First-principles data

Task: estimate the r²SCAN result for Rb₄AgH₅ (space group R3̄m, no. 166).
Answer: unit cell volume (hexagonal axes, Z = 3) 656.3 Å³

Q: What does r²SCAN give for Y3S4 (space group I4/mmm)?
A: The unit cell volume is 331.8 Å³ and the number of formula units Z is 2.

Task: estimate the PET-OMat-S (machine-learned potential) result for Hg₄SSe₂Te (space group I4̄2m, no. 121).
Answer: unit cell volume 499.8 Å³ and number of atoms in the cell 16

Task: estimate the PBE+D3(BJ) result for ordered Sn₀.₅Ge₀.₅S₂ (space group P3m1, no. 156).
Answer: unit cell volume (6 atoms) 125.4 Å³

Task: estimate the r²SCAN result for YNi₂Ga₃ (space group P6/mmm, no. 191).
Answer: unit cell volume (Z = 3) 278.1 Å³

Task: estimate the GGA-PBEsol result for HfAu (space group Pmma, no. 51).
Answer: unit cell volume (Z = 2) 74.65 Å³

Task: estimate the r²SCAN+rVV10 result for ordered In₀.₇₅Ga₀.₂₅Sb (space group I4̄2m, no. 121).
Answer: unit cell volume (16 atoms) 528.0 Å³ and volume per atom 33.00 Å³

Q: What does r²SCAN+D3(BJ) give for Bi₂S₂Se (space group C2/m, no. 12)?
A: The unit cell volume (10 atoms) is 271.1 Å³.

Q: What does r²SCAN give for YZrFe₃Al (space group P6₃mc, no. 186)?
A: The unit cell volume is 195.5 Å³ and the number of formula units Z is 2.

Q: What does GGA-PBE give for Ta5GaB2 (space group I4/mcm)?
A: The unit cell volume is 462.7 Å³ and the number of formula units Z is 4.

Task: estimate the r²SCAN result for LiAgMnTe2 (space group Fdd2).
Answer: unit cell volume 1085 Å³ and number of formula units Z 8

Q: What does DFT-LDA give for Zr₂Ga (space group I4/mcm, no. 140)?
A: The unit cell volume (Z = 4) is 229.9 Å³ and the volume per atom is 19.15 Å³.

Q: What does HSEsol give for BaAg₂Te₂ (space group I4/mmm, no. 139)?
A: The unit cell volume is 282.2 Å³ and the number of formula units Z is 2.

Task: estimate the GGA-PBEsol result for Heusler HfCu₂Al.
Answer: unit cell volume 230.8 Å³ and number of formula units Z 4

Q: What does r²SCAN give for CaIn₂Zn₂ (space group Fmmm, no. 69)?
A: The unit cell volume is 447.0 Å³ and the number of atoms in the cell is 20.

Task: estimate the MACE-MPA-0 (machine-learned potential) result for AgCo (space group R-3m).
Answer: unit cell volume (hexagonal axes) 87.85 Å³ and number of atoms in the cell 6